r²SCAN+U run on Gd4Mo4O11 [Pbam], (010) surface, ending in Gd over Gd and 4 O finished: surface energy = 1.43 J m⁻²
HSEsol run on tetragonal AuCu2Zn [I-4m2], (100) surface plane, 3.8 Å thick layer (remark: doubtful: it includes the strain energy of another functional's geometry) finished: surface energy = 1.45 J m⁻²